Simulation summary

When Co₂Ti₃Sc [Pmc2₁] is calculated with r2SCAN, the unit cell volume (Z = 2) is 188.6 Å³.
When As2SeTe2 [C2/m] is calculated with LDA, the unit cell volume (20 atoms) is 507.8 Å³.
We ran r²SCAN+rVV10 on CdAg₄Ge₂S₇ [Cc] and found that its unit-cell volume is 1244 Å³ and its number of formula units Z is 4.
We ran r²SCAN+U on sodium ferrate(V) [I4̄2m] and found that its unit cell volume (16 atoms) is 234.2 Å³.
We ran PBEsol on Sn₈PdNi [C222] and found that its unit cell volume is 458.0 Å³, its number of atoms in the cell is 20 and its volume per atom is 22.90 Å³.
When Sr3Pd4In4 [I-43m] is calculated with r2SCAN, the unit cell volume is 560.6 Å³, the number of formula units Z is 2 and the volume per atom is 25.48 Å³.
We ran PBEsol on Hg₄CdS₅ [Imm2] and found that its unit cell volume is 504.5 Å³ and its number of formula units Z is 2.
When Ga₈Pd₉La₂ [R3̄m] is calculated with r2SCAN, the volume of the unit cell (hexagonal axes) is 971.3 Å³ and the number of atoms in the cell is 57.
When GeSSe [P2₁/m] is calculated with PBE+D3(BJ), the volume of the unit cell is 124.1 Å³ and the number of atoms in the cell is 6.
We ran PET-MAD-S 1.6 (machine-learned potential) on potassium yttrium tetrafluoride [R3̄m] and found that its cell volume V (hexagonal axes, Z = 3) is 285.4 Å³.
We ran r2SCAN on 87R-silicon carbide and found that its unit cell volume (hexagonal axes) is 1798 Å³ and its number of atoms in the cell is 174.
When NiBa₂Si₃ [P6̄2m] is calculated with r2SCAN, the volume of the conventional unit cell (Z = 3) is 439.4 Å³.
When Cu₂La₄O [I4/mmm] is calculated with PBEsol, the volume of the conventional unit cell (14 atoms) is 343.2 Å³.
When CuAgRhY₃Mg₃ [P6̄] is calculated with r2SCAN, the cell volume is 196.6 Å³ and the number of formula units Z is 1.
We ran r²SCAN+rVV10 on ZnHg₂Tl₂S₄ [C2/c] and found that its cell volume V (36 atoms) is 889.2 Å³ and its volume per atom is 24.70 Å³.
We ran PBE on Al₆In₃Zn [P1] and found that its unit cell volume is 207.9 Å³ and its number of atoms in the cell is 10.